Computed values

crystal & space group & functional & result \\
\hline
Ni2Ag3 intermetallic & R-3m, rhombohedral & r²SCAN & unit cell volume (hexagonal axes, Z = 3) 220.3 Å³; volume per atom 14.68 Å³ \\
NiCu intermetallic & Pm-3m, cubic & LDA & unit cell volume 20.88 Å³; number of atoms in the cell 2 \\